DFT results

Mn2Ni4Zn3 in C2/m, (100) surface, 11.2 Å film by hybrid DFT (HSE06) => net spin moment 1.1 μB per atom